Computed values

With r2SCAN, we obtain for CeRuH4 (Cmcm) a saturation magnetization of 0.23 T.
Calculations on C13H18Cl2FeN4O (No. 1) with r²SCAN+rVV10 yield a saturation magnetization of 0.12 T.
With r²SCAN+rVV10, we obtain for YbCd(OH)2Br2 (No. 156) a saturation magnetization of 0.015 T and a spin polarization of the density of states at the Fermi level of -88 %.
Calculations on U2Co21B6 (No. 225) with r2SCAN yield a saturation magnetization of 0.93 T and a spin polarization of the density of states at the Fermi level of -78 %.